DFT results

PbNi(SeO₃)₂ (space group Cmc2₁) by r2SCAN+U => constant-volume heat capacity at 50 K 50 J/(mol K), constant-volume heat capacity at 100 K 103 J/(mol K), constant-volume heat capacity at 200 K 164 J/(mol K), constant-volume heat capacity at 298 K 196 J/(mol K), constant-volume heat capacity at 600 K 232 J/(mol K), constant-volume heat capacity at 1000 K 243 J/(mol K)
HfCo₂Ag (space group P4/mmm) by PBEsol+DMFT => γ 32.388 mJ/(mol K²)
Ta₃PdPt₂ (space group P4/mmm) by PBEsol+DMFT => γ 9.192 mJ/(mol K²)
PdCN₂ (space group P6₃/mmc) by PBEsol+DMFT => γ 3.716 mJ/(mol K²)
CoIn (space group Pm-3m) by PBEsol+DMFT => γ 9.954 mJ/(mol K²)
Ca₈GaAl₂ (space group C2/m) by r2SCAN meta-GGA => distance to the convex hull 4 meV per atom, cohesive energy 2.66 eV atom⁻¹, DOS at the Fermi level 0.29 per eV per atom, Sommerfeld constant without mass enhancement 7.5 mJ/(mol K²), crystallographic density Dx 2.11 g/cm3
MgTi₂Cu₃ (space group P4/mmm) by PBEsol+DMFT => γ 32.400 mJ/(mol K²)
Ir2Cu3Zn3 (space group Pmmm) by r2SCAN meta-GGA => distance to the convex hull 11 meV per atom, cohesive energy 3.96 eV atom⁻¹, DOS at the Fermi level 0.25 per eV per atom, Sommerfeld constant without mass enhancement 4.80 mJ/(mol K²), crystallographic density Dx 12.44 g/cm3, ΔHf (incl. SOC) -0.156 eV atom⁻¹
PdPtCu₄ (space group F-43m) by r2SCAN meta-GGA => distance to the convex hull 74 meV per atom, cohesive energy 4.30 eV atom⁻¹, DOS at the Fermi level 0.31 per eV per atom, Sommerfeld constant without mass enhancement 4.32 mJ/(mol K²), crystallographic density Dx 12.2 g/cm3, ΔHf (incl. SOC) -0.066 eV atom⁻¹
TiOsIrIn (space group F-43m) by DFT (PBEsol) => min. optical phonon freq. at Γ (imag. as negative) 163.7 cm-1, direction-averaged CLTE at 300 K 7.120 ×10⁻⁶ K⁻¹, Grüneisen γ(300 K) 2.027, Cp at 300 K 95.48 J/(mol K), entropy at 298.15 K 132.12 J/(mol K)
VCoB3 (space group Cmcm) by r2SCAN meta-GGA => distance to the convex hull 0.0 meV per atom, cohesive energy 6.19 eV atom⁻¹, DOS at the Fermi level 0.34 per eV per atom, Sommerfeld constant without mass enhancement 4.00 mJ/(mol K²), crystallographic density Dx 6.14 g/cm3
ZrSe₂S (space group P2₁/m) by r2SCAN+rVV10 => S_vib(50 K) 16.4 J/(mol K), S_vib(100 K) 46.4 J/(mol K), S_vib(200 K) 97.2 J/(mol K), S_vib(298 K) 132.8 J/(mol K), S_vib(600 K) 200.0 J/(mol K), S_vib(1000 K) 250.4 J/(mol K)